When Lu6Co2In in Immm is calculated with r2SCAN, the total spin moment is 0.5 μB/formula unit.